Computed values

Crystal, Space group, System, Functional, Remark, Result
SiGeO4, Cc, "+1.6% biaxial strain in the (001) plane, other dimensions held", DFT (PBEsol), -, "elastic strain energy 1.643 meV per atom; average in-plane normal stress (+ tensile, − compressive) 1.037 GPa"
trigonal Al₄Ga₄Sb₅As₃, "P3m1, trigonal", "-2.25% equibiaxial strain in (11-20), other strain components zero", r2SCAN meta-GGA, -, "elastic strain energy 13.38 meV per atom; average in-plane normal stress (+ tensile, − compressive) -3.691 GPa"
orthorhombic ZnGeN₂, -, +2.25% biaxial strain parallel to (001), SOGGA11, -, "elastic strain energy 12.38 meV per atom; average in-plane normal stress (+ tensile, − compressive) 7.837 GPa"
tetragonal Al₂InP₃, "I-4m2, tetragonal", "+2% equibiaxial strain in (001), other strain components zero", GFN1-xTB (tight binding), -, "elastic strain energy 8.533 meV per atom; average in-plane normal stress (+ tensile, − compressive) 2.823 GPa"
rhombohedral Mg₇S₂Se₂Te₃, "R3m, rhombohedral", -1.5% biaxial strain parallel to (11-20), PET-OMAD-S (machine-learned potential), -, "elastic strain energy 2.531 meV per atom; average in-plane normal stress (+ tensile, − compressive) -0.963 GPa"
CaYZn2Ga2, P-3m1, -1% biaxial strain in the (0001) plane, PET-MAD-S 1.6 (machine-learned potential), -, "elastic strain energy 1.856 meV per atom; average in-plane normal stress (+ tensile, − compressive) -1.431 GPa"
LiIO3, P63, -0.8% biaxial strain in the (0001) plane, r2SCAN meta-GGA, -, "elastic strain energy 0.655 meV per atom; average in-plane normal stress (+ tensile, − compressive) -0.997 GPa"
orthorhombic Ag₂Pt₅Pd, "Immm, orthorhombic", -1.6% [001] uniaxial strain, EAM (force field), -, elastic strain energy 1.474 meV per atom; σ_uniaxial (tensile > 0) -1.971 GPa
monoclinic WO3, P21/c, +3% uniaxial strain along [010], r2SCAN meta-GGA, "doubtful: the cells may differ in a second way, such as a distortion that only some of them made, so their differences needn't come from the stated change", elastic strain energy -1.277 meV per atom; σ_uniaxial (tensile > 0) 0.695 GPa
TiTaMnNi, F-43m, +1% biaxial strain in the (001) plane, PET-MAD-S 1.6 (machine-learned potential), -, "elastic strain energy 0.215 meV per atom; average in-plane normal stress (+ tensile, − compressive) 0.371 GPa"
monoclinic Al₂Ag₂SSe₃, "C2, monoclinic", +3.6% [100] uniaxial strain, PET-OMAD-S (machine-learned potential), -, elastic strain energy 4.021 meV per atom; σ_uniaxial (tensile > 0) 1.621 GPa
tetragonal Ag₂CoSc₃, "P4/mmm, tetragonal", +0.75% biaxial strain parallel to (001), PET-OMat-S (machine-learned potential), -, "elastic strain energy 0.520 meV per atom; average in-plane normal stress (+ tensile, − compressive) 0.604 GPa"
tetragonal In₂MgGeN₄, "I-42m, tetragonal", -1.5% biaxial strain parallel to (100), PET-OMAD-S (machine-learned potential), -, "elastic strain energy 3.470 meV per atom; average in-plane normal stress (+ tensile, − compressive) -2.766 GPa"
Nb2TiSiC4, P3m1, +0.8% uniaxial strain along [11-20], SevenNet-l3i5 (machine-learned potential), -, elastic strain energy 0.337 meV per atom; σ_uniaxial (tensile > 0) 1.018 GPa
tetragonal Bi₃S₃O₂, "I4/mmm, tetragonal", "uniaxially strained by +3% along [100], zero transverse strain", r2SCAN+D3(BJ)-ATM, -, elastic strain energy 8.211 meV per atom; σ_uniaxial (tensile > 0) 4.151 GPa
FeB, P-6m2, "+1.5% uniaxial strain along [1-100], other dimensions held", MACE-MPA-0 (machine-learned potential), -, elastic strain energy 2.149 meV per atom; σ_uniaxial (tensile > 0) 5.345 GPa
orthorhombic In₂TeSe, "Fmmm, orthorhombic", -1.5% biaxial strain parallel to (010), SCAN+rVV10, -, "elastic strain energy 2.753 meV per atom; average in-plane normal stress (+ tensile, − compressive) -0.975 GPa"
rhombohedral CuAuF₆, "R-3, rhombohedral", [0001]–[11-20] shear strain: +3%, DFT (PBEsol), -, elastic strain energy 0.991 meV per atom; shearing stress (τ) 0.770 GPa
tetragonal HfS, "I4₁md, tetragonal", -3% biaxial strain parallel to (001), MACE-MPA-0+D3(BJ) (machine-learned potential), -, "elastic strain energy 33.63 meV per atom; average in-plane normal stress (+ tensile, − compressive) -10.77 GPa"
Nb2V3Al, R-3m, -2.4% biaxial strain in the (11-20) plane, PET-OMAD-S (machine-learned potential), -, "elastic strain energy 12.21 meV per atom; average in-plane normal stress (+ tensile, − compressive) -5.685 GPa"
SC16 GaAs, -, -4.5% [111] uniaxial strain, Tersoff (force field), -, elastic strain energy 1.065 meV per atom; σ_uniaxial (tensile > 0) -0.532 GPa
α-tetrathiafulvalene (C6H4S4), P21/c, "+1.5% biaxial strain in the (001) plane, other dimensions held", PET-OMAD-S+D3(BJ) (machine-learned potential), -, "elastic strain energy 0.575 meV per atom; average in-plane normal stress (+ tensile, − compressive) 0.439 GPa"
cubic antiperovskite PbSr₃O, -, "+2% equibiaxial strain in (110), other strain components zero", vdW-DF2, -, "elastic strain energy 6.747 meV per atom; average in-plane normal stress (+ tensile, − compressive) 1.823 GPa"
monoclinic Ti₂Hf₃S₅Se₅, "Cm, monoclinic", "-3% equibiaxial strain in (010), other strain components zero", BEEF-vdW, -, "elastic strain energy 10.75 meV per atom; average in-plane normal stress (+ tensile, − compressive) -2.349 GPa"
orthorhombic Ag₂BaSiO₃Se, "Cmm2, orthorhombic", -2% biaxial strain parallel to (100), DFT (PBEsol), -, "elastic strain energy 3.962 meV per atom; average in-plane normal stress (+ tensile, − compressive) -1.854 GPa"
tetragonal Ga₄ZnMn₅, "P4/mmm, tetragonal", "+2.4% equibiaxial strain in (001), other strain components zero", SevenNet-0 (machine-learned potential), -, "elastic strain energy 9.622 meV per atom; average in-plane normal stress (+ tensile, − compressive) 4.400 GPa"
triclinic Al₂In₂Li₄Se₃S₅, "P1, triclinic", "+1% equibiaxial strain in (100), other strain components zero", DFT (PBEsol), -, "elastic strain energy 1.145 meV per atom; average in-plane normal stress (+ tensile, − compressive) 0.931 GPa"
orthorhombic PbMgNaCs, "Ama2, orthorhombic", -1.5% [001] uniaxial strain, DFT (PBEsol), -, elastic strain energy 0.709 meV per atom; σ_uniaxial (tensile > 0) -0.352 GPa
trigonal Ga₂InAsSb₂, "P3m1, trigonal", -4.5% biaxial strain parallel to (10-10), MACE-MPA-0 (machine-learned potential), -, "elastic strain energy 33.27 meV per atom; average in-plane normal stress (+ tensile, − compressive) -3.977 GPa"
B20 CoSi, "P2₁3, cubic", -1% [111] uniaxial strain, GFN1-xTB (tight binding), -, elastic strain energy 0.665 meV per atom; σ_uniaxial (tensile > 0) -1.853 GPa
SnGeSSe3, P21/m, "+4.5% biaxial strain in the (100) plane, other dimensions held", MACE-MPA-0+D3(BJ) (machine-learned potential), -, "elastic strain energy 35.94 meV per atom; average in-plane normal stress (+ tensile, − compressive) 4.925 GPa"
monoclinic Cu₄SiGeTe₆, "Cm, monoclinic", -1.6% biaxial strain parallel to (100), MACE-MPA-0 (machine-learned potential), -, "elastic strain energy 3.730 meV per atom; average in-plane normal stress (+ tensile, − compressive) -1.391 GPa"